Calculated properties

Task: estimate the r²SCAN shifted to the HSE06 gap result for Na6Sr3P4S16 in R3m.
Answer: refractive index in the long-wavelength limit 2.08, optical dielectric constant 4.34, real refractive index (589 nm) 2.15, static electronic birefringence 0.013, optical birefringence at 589 nm 0.014 and Abbe coefficient 22

Task: estimate the r²SCAN+U shifted to the HSE06 gap result for NiCrO(PO$_4$) in C2/c, #15.
Answer: refractive index in the long-wavelength limit 1.87, optical dielectric constant 3.48, real refractive index (589 nm) 1.90, static electronic birefringence 0.076, optical birefringence at 589 nm 0.089 and Abbe coefficient 36